K₂LiGaF₆ (space group Fm-3m, #225), Ga_Li; r²SCAN with HSE06 band edges (remark: further charges may be stable); E_ZPL (hole capture, initial charge 0): 5.72 eV; Franck–Condon relaxation energy on hole trapping by the 0 charge state: 2.10 eV; average phonon energy ⟨ħω⟩ for hole trapping at a defect of charge 0: 57 meV; lower bound on the Huang–Rhys factor S for hole capture in charge state 0: 37.1; PL peak position for radiative hole capture by the 0 charge state: 3.61 eV
Cd2TeSe (space group P-4m2), Se vacancy; r²SCAN+rVV10 with HSE06 band edges (remark: further charges may be stable); zero-phonon line for electron capture in charge state +1: 0.98 eV; mean phonon energy Eph for capture of an electron by the +1 charge state: 11 meV; classical barrier for nonradiative electron capture in the +1 charge state: 0.02 eV
praseodymium oxybromide (PrOBr) (space group P4/nmm, #129), Br_O; r²SCAN+rVV10 with HSE06 band edges (remark: further charges may be stable); E_ZPL (hole capture, initial charge 0): 4.80 eV; Franck–Condon relaxation energy on hole trapping by the 0 charge state: 0.88 eV; average phonon energy ⟨ħω⟩ for hole trapping at a defect of charge 0: 25 meV; lower bound on the Huang–Rhys factor S for hole capture in charge state 0: 35.2; classical hole capture barrier (q = 0): 4.34 eV; PL peak position for radiative hole capture by the 0 charge state: 3.91 eV
β-B2O3 (space group Cmc21), C on O's site, site 8b at 0.21 0.13 0.35; r²SCAN with HSE06 band edges (remark: further charges may be stable); E_ZPL (hole capture, initial charge -2): 6.80 eV; Franck–Condon relaxation energy on hole trapping by the -2 charge state: 1.22 eV; average phonon energy ⟨ħω⟩ for hole trapping at a defect of charge -2: 141 meV; lower bound on the Huang–Rhys factor S for hole capture in charge state -2: 8.6; classical hole capture barrier (q = -2): 6.38 eV; PL peak position for radiative hole capture by the -2 charge state: 5.58 eV